DFT results

According to r2SCAN+rVV10, MnRhBi₃ (space group Cmmm, #65) has a unit cell volume of 500.2 Å³, a number of atoms in the cell of 20 and a volume per atom of 25.01 Å³.

According to r2SCAN+rVV10, BiZnO2Cl (space group P21/m) has a cell volume V (Z = 2) of 177.2 Å³ and a volume per atom of 17.72 Å³.

According to r²SCAN, Sc2Se3 (space group Fddd) has a unit cell volume of 1939 Å³ and a number of formula units Z of 16.

According to r²SCAN, ZrPd2Zn (space group Pmmn) has a volume of the unit cell of 128.6 Å³ and a number of atoms in the cell of 8.

At the PET-OMAD-S (machine-learned potential) level, LaH3 (space group Fm-3m) shows a unit cell volume (16 atoms) of 167.0 Å³ and a volume per atom of 10.44 Å³.

According to HSE06+D3(BJ), Hf₂TaVS₄Se₄ (space group C2/m, #12) has a unit cell volume of 504.8 Å³ and a number of atoms in the cell of 24.

According to r²SCAN, LaHgGa (space group P6₃/mmc, #194) has a unit cell volume (6 atoms) of 153.2 Å³.

At the MACE-MPA-0 (machine-learned potential) level, Y₅NiTe₄ (space group I4/m, #87) shows a unit cell volume of 567.5 Å³ and a number of atoms in the cell of 20.

At the PBEsol+D3(BJ) level, MgGeN₂ (space group R3m, #160) shows a volume of the unit cell (hexagonal axes, Z = 3) of 143.7 Å³ and a volume per atom of 11.98 Å³.

According to r2SCAN+rVV10, Cu₂MgSiTe₃S (space group Cm, #8) has a cell volume of 397.6 Å³ and a number of formula units Z of 2.

At the r2SCAN+rVV10 level, SnGe₂O₅ (space group P-1, #2) shows a volume of the unit cell of 389.4 Å³, a number of formula units Z of 4 and a volume per atom of 12.17 Å³.

According to r²SCAN, CrFe (space group P4/nmm) has a unit cell volume (Z = 4) of 98.48 Å³ and a volume per atom of 12.31 Å³.